Computed values

r²SCAN predicts that Er4Rh7Sb6 in Im-3m has a superconducting transition temperature for μ* = 0.10 without 4f moments of 1.2 K and a superconducting transition temperature for μ* = 0.16 without 4f moments of 0.28 K.
r²SCAN predicts that ErZn2 in Imma, no. 74 has a superconducting transition temperature for μ* = 0.10 without 4f moments of 0.72 K and a superconducting transition temperature for μ* = 0.16 without 4f moments of 0.13 K.